DFT results

Q: What does GGA-PBEsol give for HfSiGe2O8 (Cmmm)?
A: The lowest zone-center optical phonon frequency (negative if imaginary) is 49.08 cm^-1, the one-third of the trace of the high-frequency dielectric tensor is 4.449 and the isotropically averaged refractive index n(λ → ∞) is 2.109.

Q: What does PET-OMAD-S (machine-learned potential) give for Sr₃Ga₂SnGe (#44)?
A: The lowest zone-center optical phonon frequency (negative if imaginary) is 43.77 cm^-1.

Task: estimate the GGA-PBEsol result for rock-salt indium(II) telluride ((111) in-plane biaxial strain of +1.2%).
Answer: lowest zone-center optical phonon frequency (negative if imaginary) 86.27 cm^-1

Task: estimate the r²SCAN result for BaPb₃O₄ (#107).
Answer: lowest zone-center optical phonon frequency (negative if imaginary) 59.60 cm^-1, one-third of the trace of the high-frequency dielectric tensor 5.353, isotropically averaged refractive index n(λ → ∞) 2.314 and birefringence (ne − no) -0.159

Q: What does GGA-PBEsol give for HgMg₂SSe₂ (#156)?
A: The lowest zone-center optical phonon frequency (negative if imaginary) is 28.03 cm^-1.

Q: What does GGA-PBEsol give for LiAuH₂ (#166) (-2% [11-20] uniaxial strain)?
A: The lowest zone-center optical phonon frequency (negative if imaginary) is 237.1 cm^-1.

Q: What does GGA-PBEsol give for ordered Hg₀.₅Zn₀.₅S₀.₅Se₀.₅ (#156) ((0001) in-plane biaxial strain of +1%)?
A: The lowest zone-center optical phonon frequency (negative if imaginary) is 32.75 cm^-1, the mean phonon thermal conductivity κph at a temperature of 300 K is 1.246 W/m·K, the κph(300 K) perpendicular to the c axis is 1.409 W/m·K, the κL,c(300 K) is 0.919 W/m·K and the mean κ_lat of the monoisotopic crystal at room temperature is 1.256 W/m·K.

Q: What does WC give for Sc₂C (discandium carbide) (#164)?
A: The lowest zone-center optical phonon frequency (negative if imaginary) is 209.2 cm^-1.

Q: What does DFT-LDA give for Ca3AsBr3 (Pm-3m)?
A: The lowest zone-center optical phonon frequency (negative if imaginary) is 36.76 cm^-1, the one-third of the trace of the high-frequency dielectric tensor is 5.712, the isotropically averaged refractive index n(λ → ∞) is 2.390 and the birefringence (ne − no) is 0.000.

Task: estimate the PET-MAD-S 1.6 (machine-learned potential) result for NaRhTe₂ (#166).
Answer: lowest zone-center optical phonon frequency (negative if imaginary) 98.45 cm^-1

Task: estimate the GGA-PBEsol result for Ca₄BiTe₂Br (#139) (at p = 1 GPa).
Answer: lowest zone-center optical phonon frequency (negative if imaginary) 48.58 cm^-1

Q: What does PET-OMat-S (machine-learned potential) give for Cs2BaCd2Se4 (C2/m)?
A: The lowest zone-center optical phonon frequency (negative if imaginary) is 33.17 cm^-1.

Q: What does GGA-PBEsol give for MgTiCuZn (#216) (at p = 20 GPa)?
A: The lowest zone-center optical phonon frequency (negative if imaginary) is 170.4 cm^-1.

Task: estimate the GGA-PBEsol result for Sr₂AsBr (#166) ((0001) in-plane biaxial strain of +2.4%).
Answer: lowest zone-center optical phonon frequency (negative if imaginary) 63.15 cm^-1, one-third of the trace of the high-frequency dielectric tensor 6.008 and isotropically averaged refractive index n(λ → ∞) 2.451

Task: estimate the PET-OMat-S (machine-learned potential) result for Hg3S2Se (R3m).
Answer: lowest zone-center optical phonon frequency (negative if imaginary) 17.05 cm^-1

Q: What does PET-OMAD-S (machine-learned potential) give for ZnAgRhH₆ (#216)?
A: The lowest zone-center optical phonon frequency (negative if imaginary) is -498.9 cm^-1.